compound	symmetry	functional	result
Fr2ZnF4	I4/mmm	HSE	unit cell volume (14 atoms) 286.8 Å³
WAl5	P6322	r²SCAN	volume of the unit cell 181.3 Å³; number of formula units Z 2
Na7AgB4O10	P1	GGA-PBE	volume of the unit cell (22 atoms) 264.3 Å³
TiNi2Sn	Fm-3m	r²SCAN	unit cell volume (Z = 4) 223.7 Å³